Compound & Symmetry & Theory & Result \\
\hline
orthorhombic rubidium silver selenide (RbAgSe4) & P212121 & r²SCAN+rVV10 & unit-cell volume 677.3 Å³; number of formula units Z 4 \\
LiTi2O4 spinel & - & vdW-DF-cx & unit-cell volume (56 atoms) 587.4 Å³ \\
rhombohedral Al7N3Sb4 & R3 & r2SCAN & unit-cell volume (hexagonal axes) 786.3 Å³; number of formula units Z 3 \\
orthorhombic Sc-Ag-Ga compound ScAgGa2 & Cmcm & r2SCAN & unit-cell volume 284.2 Å³; number of formula units Z 4; volume per atom 17.76 Å³ \\
orthorhombic barium strontium mercury arsenide (BaSrHgAs2) & Cmc21 & r2SCAN & unit-cell volume (20 atoms) 610.3 Å³; volume per atom 30.52 Å³ \\
hexagonal In2AlBN4 & P-6m2 & r2SCAN & unit-cell volume 97.26 Å³; number of atoms in the cell 8 \\
rhombohedral Fe9Si3O16 & R3m & r²SCAN+U & unit-cell volume (hexagonal axes) 857.6 Å³; number of formula units Z 3 \\
trigonal Mn-Fe-Pt-Ni compound Mn2FePtNi2 & P3m1 & r2SCAN & unit-cell volume 77.22 Å³; number of atoms in the cell 6 \\
tetragonal Rb-Ag compound Rb5Ag42 & P4/mmm & r²SCAN+rVV10 & unit-cell volume (47 atoms) 1063 Å³; volume per atom 22.62 Å³ \\
Li2CO3 & P63/m & PET-OMat-S (machine-learned potential) & unit-cell volume 111.6 Å³; number of atoms in the cell 12 \\
tetragonal barium tin antimonide (BaSn2Sb2) & I4/mmm & r²SCAN+rVV10 & unit-cell volume 327.9 Å³; number of atoms in the cell 10 \\
HgBe4Se5 & Pna21 & r2SCAN & unit-cell volume (Z = 4) 765.6 Å³; volume per atom 19.14 Å³ \\
Sc6RhAg & I4/mmm & r2SCAN & unit-cell volume 347.2 Å³; number of formula units Z 2 \\
monoclinic copper gallium tungsten oxide (CuGaW2O8) & C2/c & PBEsol & unit-cell volume 513.1 Å³; number of atoms in the cell 48 \\
monoclinic yttrium bismuth oxide (YBiO4) & P2/c & r2SCAN & unit-cell volume 157.8 Å³; number of formula units Z 2 \\
PbSiGe2 & C2/m & HSEsol & unit-cell volume 404.4 Å³; number of atoms in the cell 16 \\
tetragonal LaPbAlNbO6 & P42/mmc & PBE & unit-cell volume (Z = 2) 248.1 Å³ \\
trigonal cesium sodium vanadium iodide (Cs2NaVI6) & P-3m1 & r2SCAN & unit-cell volume 431.9 Å³; number of atoms in the cell 10; volume per atom 43.19 Å³ \\
tetragonal cesium zinc tin selenide (Cs2ZnSnSe4) & I-42m & LDA & unit-cell volume 478.8 Å³; number of atoms in the cell 16; volume per atom 29.92 Å³ \\
TiWC2 & R3m & r2SCAN & unit-cell volume (hexagonal axes, 12 atoms) 123.4 Å³ \\
CsRbF2 & P4/mmm & PBEsol & unit-cell volume (4 atoms) 85.04 Å³ \\
orthorhombic Sr-Cu-Al compound Sr2CuAl2 & Immm & r2SCAN & unit-cell volume (Z = 2) 262.3 Å³ \\
rhombohedral Ca-Ni-Cu compound Ca2Ni3Cu & R-3m & r2SCAN & unit-cell volume (hexagonal axes) 277.6 Å³; number of atoms in the cell 18 \\
rhombohedral barium thallium tungsten oxide (BaTl2W2O8) & R-3m & PBEsol & unit-cell volume (hexagonal axes, 39 atoms) 693.7 Å³ \\